compound	space group	case	theory	magnetic ions' share of the states at the poorer edge of the gap by DMFT, taken as 0 if there is no gap or a wide band sets it [%]
Cr5Ga	C2/m	double counting: following, kelvin: 600	PBEsol+DMFT at 600 K	0.0